DFT results

r2SCAN gives Fe2UO6 (No. 12) a formation energy of -2.34 eV per atom.
PBEsol predicts that 1T-MoS2 (P-3m1) has a formation energy of -0.69 eV per atom. As measured, MoS2 (P63/mmc) has a formation enthalpy of -275.4 kJ/mol (298 K).
r2SCAN predicts that AgZnVO4 (I-4) has a formation energy of -1.79 eV per atom.
r2SCAN predicts that Ca3Ni5Ga (No. 15) has a formation energy of -0.23 eV per atom.
r2SCAN gives Mo3NiC4 (No. 71) a formation energy of 0.27 eV per atom.
PET-OMAD-S (machine-learned potential) predicts that Y2ScGaN4 (No. 166) has a formation energy of -1.44 eV per atom.
r2SCAN predicts that Zr8Ti2Sb7 (No. 58) has a formation energy of -0.78 eV per atom.
r2SCAN predicts that CePtSi (No. 187) has a formation energy of -1.17 eV per atom.